First-principles data

compound, symmetry, method, remark, Pugh ratio (K/G), longitudinal sound velocity [km s⁻¹], S-wave velocity V_S [km s⁻¹], mean sound velocity v_m [km s⁻¹], Θ_D [K], theoretical minimum κ_L [W/(m K)]
Mg(BF4)3, P63/m, r²SCAN+rVV10, "metallic, and in good metals electrons carry most of the heat", 2.08, 3.99, 2.16, 2.41, 320, 0.92